MgNiSi2O6 (P21/c) by r2SCAN+U -> conventional cell volume 413.2 Å³, number of formula units Z 4
LuScAl2O6 (lutetium scandium aluminum oxide) (Imm2) by GGA-PBEsol -> cell volume V (Z = 2) 194.2 Å³
FeB-type TiSi (Pnma) by B3LYP -> unit cell volume (8 atoms) 119.8 Å³
CdZnO2 (cadmium zinc oxide) (P-4m2) by MACE-MPA-0 (machine-learned potential) -> unit cell volume 58.08 Å³, number of formula units Z 1
orthorhombic yttrium nickelate perovskite by GGA-PBE -> unit cell volume (Z = 4) 215.4 Å³, volume per atom 10.77 Å³
marcasite-type ruthenium diantimonide by PET-OMat-S (machine-learned potential) -> unit-cell volume 130.9 Å³, number of formula units Z 2
cubic CsO4Cl (F-43m) by SevenNet-l3i5 (machine-learned potential) -> conventional cell volume (Z = 4) 527.2 Å³
intermetallic Zr3VRu4 (Im-3m) by HISS -> cell volume 261.1 Å³, number of atoms in the cell 16
W2MoSnC4 (tungsten molybdenum tin carbide) (P3m1) by PET-OMat-S (machine-learned potential) -> cell volume V (Z = 1) 108.7 Å³, volume per atom 13.59 Å³
Bi4SiSe7 (P-3m1) by r2SCAN+rVV10 -> unit cell volume (Z = 1) 331.4 Å³
hafnium trialuminide (Fmmm) by SevenNet-0 (machine-learned potential) -> cell volume V (Z = 8) 550.1 Å³, volume per atom 17.19 Å³
Cu4Si (copper silicide) (I4/m) by r2SCAN meta-GGA -> unit-cell volume 115.5 Å³, number of formula units Z 2